Simulation summary

α-BaCu2S2 (001)/monoclinic ditellurium pentoxide (100) heterostructure | r2SCAN+rVV10 with HSE06 band edges | barrier height for holes going from BaCu2S2 to Te2O5: 1.47 eV | barrier height for electrons going from Te2O5 to BaCu2S2: 0.168 eV
scandium arsenide contact to zinc selenide (110) | r2SCAN | interfacial energy σ: 0.00 J m⁻²
ordered Cd0.25Hg0.25Zn0.5S (P-42m, no. 111) | vdW-DF-cx | effective mass of electrons: 0.11 m_0
aluminum nitride (AlN), complex formed by a S dopant on a N site and a Si dopant on an Al site | r2SCAN | (+2/+1) CTL above the VBM: 3.54 eV | (+1/0) CTL above the VBM: 3.82 eV
L12 FeNi3 (Pm-3m, no. 221), +3% biaxial strain parallel to (111) | rMS-RPBEl | net magnetic moment μ: 1.30 μB/atom [experimental value: unstrained Fe0.25Ni0.75 (Pm-3m): saturation moment per atom = 1.22 μB (single crystal, 300 K, atomically ordered, volume magnetization)]
Au2Ba8Rh (C2/m, no. 12) | r2SCAN+rVV10 | principal EFG component Vzz at the Rh site: 3.98 ×10²¹ V/m² | asymmetry parameter of the electric field gradient at Rh: 0.82
Ca3Mn4NaTe8 (R-3m, no. 166) | r2SCAN | cell volume per atom: 28.2 Å3/atom
GeMo2V (P42/mmc, no. 131) | r2SCAN | cell volume per atom: 14.5 Å3/atom
Ag3Zn (Pm-3m, no. 221) | PET-OMAD-S (machine-learned potential) | softest optical mode frequency at q = 0 (negative if unstable): 106.6 1/cm
Ag4Ba2In3Sn (P-4m2, no. 115) | r2SCAN | resistivity × MFP, worst axis: 87.7 ×10⁻¹⁶ Ω m²
Mg3AgAu5 (P63/mcm) | r2SCAN | resistivity × MFP, worst axis: 12.3 ×10⁻¹⁶ Ω m²
Ba7SrRu16O48 (P-31m) | r2SCAN | calculated Eg: 1.01 eV
CaCuPuSe3 (Cmcm, no. 63) | r2SCAN | principal EFG component Vzz at the Ca site: -1.52 ×10²¹ V/m² | asymmetry parameter of the electric field gradient at Ca: 0.46 | Ca quadrupolar coupling constant CQ (absolute value): 1.50 MHz | highest zero-field quadrupole resonance frequency of the Ca nuclei: 0.314 MHz | principal EFG component Vzz at the Cu site: 1.05 ×10²¹ V/m² | asymmetry parameter of the electric field gradient at Cu: 0.82
rhombohedral PdCoO2 (01-12)/cubic gallium arsenide (110) | r2SCAN+rVV10 (remark: this method failed a lab check: work of separation) | interfacial work of separation: 0.94 J m⁻²
AlCoGa (Pnma, no. 62) | r2SCAN | principal EFG component Vzz at the Co site: -2.60 ×10²¹ V/m² | asymmetry parameter of the electric field gradient at Co: 0.99 | Co quadrupolar coupling constant CQ (absolute value): 26.4 MHz | highest zero-field quadrupole resonance frequency of the Co nuclei: 5.07 MHz | principal EFG component Vzz at the Ga site: 12.6 ×10²¹ V/m² | asymmetry parameter of the electric field gradient at Ga: 0.66
Fr3NaCd2F9 (P-3m1) | r2SCAN | net spin moment μS from a spin-orbit calculation: 0.95 μB per formula unit
Ca4O5Zn (I4, no. 79) | r2SCAN | pressure derivative of the highest mode frequency: 3.7 cm-1/GPa | γi of the highest-frequency mode: 0.95 | minimum mode Grüneisen parameter for frequencies at or above 50 cm-1: -1.2 | bulk modulus (K): 116 GPa
tetragonal barium calcium tungstate (110)/tetragonal strontium orthotitanate (001) heterostructure | r2SCAN+rVV10 with HSE06 band edges | barrier height for holes going from Ba2CaWO6 to Sr2TiO4: -0.32 eV | barrier height for electrons going from Sr2TiO4 to Ba2CaWO6: 0.40 eV
CuLaSiTe4 (P32, no. 145) | r2SCAN+rVV10 | ΔEf: -0.69 eV/atom
MnNb2Rh3 (Cmmm, no. 65) | r2SCAN | ΔEf: -0.45 eV/atom
AgCuRhSi (F-43m, no. 216) | r2SCAN-L | calculated Eg: 0.00 eV
Mn5V3 (Cmmm, no. 65), cell parameters taken from Mo5V3 | AM05 (remark: doubtful) | net magnetic moment μ: 0.93 μB/atom
thallium hexafluoroantimonate (TlSbF6) (C2/m, no. 12), +1% biaxial strain parallel to (001), zero out-of-plane strain | PBEsol | softest optical mode frequency at q = 0 (negative if unstable): 25.87 1/cm | relative permittivity εr (electronic contribution, averaged over directions): 2.229 | mean long-wavelength refractive index: 1.493
Cu3TaTe4 (P-43m) | r2SCAN+rVV10 | shear modulus G: 25.0 GPa | elastic modulus: 61.5 GPa | transverse contraction ratio: 0.23 | crystal density: 7.12 g/cc | bulk modulus B: 38.1 GPa | universal anisotropy index A^U: 0.01
ScCoIr2B2 (Cmmm) | r2SCAN | Co quadrupolar coupling constant CQ (absolute value): 4.79 MHz | highest zero-field quadrupole resonance frequency of the Co nuclei: 1.02 MHz
Al2Fe3Sn (P-3m1, no. 164) | r2SCAN (remark: doubtful) | softest optical mode frequency at q = 0 (negative if unstable): 21.30 1/cm
BaFeN3 (C2/m) | r2SCAN | mean atoms-in-molecules (AIM) basin volume for Ba: 27.4 Å³ | mean atoms-in-molecules (AIM) basin volume for Fe: 16.3 Å³ | mean atoms-in-molecules (AIM) basin volume for N: 16.6 Å³
Fe4RhPd4 (I4/mmm) | r2SCAN | net magnetic moment μ: 1.69 μB/atom
CoCrTi2 (Fm-3m, no. 225) | r2SCAN | mean net atomic charge of Ti from Bader analysis: 1.11 e | mean net atomic charge of Cr from Bader analysis: -0.71 e | mean net atomic charge of Co from Bader analysis: -1.52 e
LaO12Y7 (C2/c, no. 15), neutral O vacancy, at (0.13, 0.36, 0.03), Wyckoff 8f, μ_O at the O-rich limit | r2SCAN | unrelaxed defect formation energy: 7.07 eV | change in net magnetisation: 0.0 μB
GaLa3Zn2 (P4/mmm, no. 123) | r2SCAN | ε2 at 3 eV excluding the intraband (Drude) term: 8.8 | ε2 at 5 eV excluding the intraband (Drude) term: 6.0
Ba2Ge4Pd3Zn (P-4m2, no. 115) | r2SCAN | ΔEf: -0.61 eV/atom